| Formula | Symmetry | System | Theory | Result |
|---|---|---|---|---|
| TiCu₃Zn₉ | C2/m | - | DFT (r2SCAN) | mean Bader charge (Ti) 1.32 e; mean Bader charge (Cu) -0.31 e; mean Bader charge (Zn) -0.04 e |
| RbFe(SO4)2 | C2/m | - | r²SCAN+U | energy above hull 0.0 meV/atom; density 3.17 g/cm³ |
| monoclinic gallium oxide | - | pair made of interstitial O and a Zr substitutional on Ga | hybrid DFT (HSE06) | binding energy (positive if they attract) (Fermi level at the host's own trapped hole's level) -0.13 eV; binding energy (positive if they attract) (Fermi level at mid-gap) 0.46 eV; binding energy (positive if they attract) (Fermi level at the conduction band's bottom) 2.19 eV; binding energy (positive if they attract) (between neutral defects) 2.01 eV |
| InAlN2 | Pna21 | neutral Al vacancy, Al-rich | DFT (r2SCAN) | unrelaxed formation energy 10.47 eV; change of net moment 3 μB |
| NbNi7 | P-6m2 | - | PET-OMat-S (machine-learned potential) | lowest optical phonon at the zone centre (negative if imaginary) 116.8 cm⁻¹ |
| SrCl₂F₄ | Fddd | - | PBE0 | formation energy -1.88 eV per atom |
| CsRb₂Sb₂Cl₉ | P3̄m1 | Mössbauer hyperfine parameters of 121Sb | r²SCAN+rVV10 | isomer shift against InSb (Sb) -9.50 mm/s; quadrupole coupling (Sb) 2.40 mm/s; field gradient Vzz (Sb) -5.47 ×10²¹ V/m²; field gradient's asymmetry (Sb) 0.00 |
| BaBiAlO₄ | P2₁/m | - | DFT (r2SCAN) | field gradient Vzz (Ba) -11.1 ×10²¹ V/m²; field gradient's asymmetry (Ba) 0.14; quadrupole coupling size (Ba) 63.4 MHz; highest NQR line (Ba) 31.8 MHz; field gradient Vzz (Bi) -59.1 ×10²¹ V/m²; field gradient's asymmetry (Bi) 0.00 |